* boron monosulfide (No. 225): HSE06 (remark: doubtful: it includes the strain energy of another functional's geometry) energy relative to the R3m phase 1360 meV/atom